Calculated properties

1. Al5NAs4 [Cm], (010) surface, 3.8 Å film: r2SCAN+D4 (remark: doubtful: it includes the strain energy of another functional's geometry) surface formation energy 0.68 J/m^2
2. wülfingite (zinc dihydroxide), (0 1 3)-oriented surface: r2SCAN+rVV10 surface formation energy 0.83 J/m^2
3. orthorhombic Rb2TlBr3(0 1 0) slab [Immm, orthorhombic], 10.1 Å film: TM (remark: doubtful: it includes the strain energy of another functional's geometry) surface formation energy 0.13 J/m^2
4. monoclinic ordered LiTe0.5S1.5(0 1 0) slab [P21/c, monoclinic], 11.3 Å film: MACE-MPA-0+D3(BJ) (machine-learned potential) surface formation energy 0.99 J/m^2
5. Li2Ni5TiO8 [Immm], (001) surface: r2SCAN meta-GGA surface formation energy 1.03 J/m^2
6. AgCuSn [F-43m], (110) surface, 10.7 Å film: HSE06 hybrid DFT (remark: doubtful: it includes the strain energy of another functional's geometry) surface formation energy 0.83 J/m^2
7. hexagonal Zr6PdSe2(10-10) slab [P-62m, hexagonal], 19.3 Å film: HSE06 hybrid DFT (remark: doubtful: it includes the strain energy of another functional's geometry) surface formation energy 1.32 J/m^2
8. RbPt4Ga4 [I4/m], (100) surface: r2SCAN meta-GGA surface formation energy 0.62 J/m^2
9. Ga3SiCN3 [P3m1], (11-21) surface: r2SCAN meta-GGA (remark: may be polar) surface formation energy 2.52 J/m^2
10. tetragonal Ta5RhPt4(1 0 1) slab [P4/mmm, tetragonal], 11.1 Å film: mBEEF (remark: doubtful: it includes the strain energy of another functional's geometry) surface formation energy 2.88 J/m^2
11. Ge3AsP [C2/m], (20-1) surface: r2SCAN meta-GGA surface formation energy 0.67 J/m^2
12. rhombohedral YBiSe2(01-12) slab [R-3m, rhombohedral]: r2SCAN+rVV10 surface formation energy 0.17 J/m^2